First-principles data

With r2SCAN, we obtain for a (111) slab of LaIrSi (space group P2₁3) (terminated by Ir over 3 Si) a work function of 4.10 eV. Calculations on Zr4GaSn (space group P4/mcc) with r2SCAN yield a plasma energy of 3.54 eV, a root mean square (RMS) electron velocity on the Fermi surface of 3.64 ×10⁵ m/s, a ρ_0λ product of 15.3 ×10⁻¹⁶ Ω m², an ω_p,min of 3.07 eV, a highest plasma frequency ω_p in any direction of 4.34 eV and a product of resistivity and electron mean free path along the most favourable axis of 11.7 ×10⁻¹⁶ Ω m². Calculations on C₁₄H₁₅NO₂S (space group P1̄) with r2SCAN+rVV10 yield a K_0 of 12 GPa. Calculations on trigonal lanthanum oxide (0001) on cubic potassium hexachloropalladate(IV) (111) with r2SCAN+rVV10 with HSE06 band edges yield a valence band offset E_v(La₂O₃) − E_v(K₂PdCl₆) of 1.15 eV and a conduction band offset E_c(La₂O₃) − E_c(K₂PdCl₆) of 4.28 eV. Calculations on Mg₂Mn(PO₄)₂ (space group P2₁/c) with r2SCAN+U yield a shear modulus of 39 GPa and a Young's modulus E of 99 GPa. With r2SCAN, we obtain for RbAg₂Ca₂F₇ (space group C2/m) an E_above_hull of 72 meV per atom, an atomisation energy per atom of 4.33 eV/atom and a mass density of 4.31 g cm⁻³. Calculations on KAgGaAlO4 (space group P21) with r2SCAN+rVV10 yield an electron DOS mass of 0.41 m_0, a hole density-of-states effective mass of 7.73 m_0, a minimum energy separation to the next conduction band for states near the CBM of 3.35 eV, an electron effective mass in the lightest direction of 0.40 m_0, a m*_e along the heaviest axis of 0.43 m_0 and a magnitude of the exchange splitting of the conduction band edge of 0.00 eV. Calculations on Na2CrF4 (space group P21/c) with r2SCAN+U yield a main component V_zz of the EFG tensor at Na of -0.70 ×10²¹ V/m², a Na quadrupolar asymmetry parameter η_Q of 0.48, a size of the Na NMR quadrupolar coupling C_Q of 1.76 MHz, a max. NQR freq. (Na) of 0.913 MHz, a main component V_zz of the EFG tensor at Cr of -3.29 ×10²¹ V/m² and a Cr quadrupolar asymmetry parameter η_Q of 0.34. Calculations on Sr8PdRh3O16 (space group I-4) with r2SCAN yield a ΔE_f of -2.17 eV/atom. With LDA, we obtain for Sc8Si5C (space group I-4) a D(E) averaged from about 0.4 eV below to about 0.4 eV above E_F of 0.524 states/eV per atom. With HSE06 with spin–orbit coupling, we obtain for GaN/Al0.1875Ga0.8125N on GaN(0001) (remark: this method failed a lab check: barrier for holes) a valence band offset E_v(GaN) − E_v(Al₀.₁₈₇₅Ga₀.₈₁₂₅N) of 0.148 eV. With r2SCAN+U, we obtain for AlWO4 (space group C2/m) (at 300 K) a median v_g of heat-carrying phonons along the direction of lowest κ of 2.7 km s⁻¹ and a median heat-carrier lifetime in the least thermally conductive direction of 20 ps. With the study of a defect (r2SCAN, against HSE06's band edges, with one trapped carrier's self-interaction removed), we obtain for a B dopant on a Si site (B_Si) in ordered Ge₀.₇₅Si₂.₂₅N₄ (space group P6̄) a mid-gap defect formation energy in the most favourable chemical-potential limit of 1.33 eV. Calculations on KTlSeO₄ (space group Cmcm) with HSE06 yield a computed E_g (direct) of 5.20 eV, a computed energy gap including spin-orbit interaction of 4.78 eV and a computed lowest direct bandgap including spin-orbit interaction of 4.82 eV. With HSE06 with spin–orbit coupling, we obtain for Ba₂Ge (space group Pnma) a σ/τ at zero doping and T = 300 K of 0.0019 ×10¹⁸ per Ω m s, a σ/τ at zero doping and T = 600 K of 0.12 ×10¹⁸ per Ω m s and a σ/τ at zero doping and T = 900 K of 0.64 ×10¹⁸ per Ω m s. Calculations on BaAu₂Ga₂ (space group I4/mmm) with vdW-DF-C09 yield a lowest Γ-point phonon frequency excluding acoustic modes (imaginary reported as negative) of 53.91 cm⁻¹.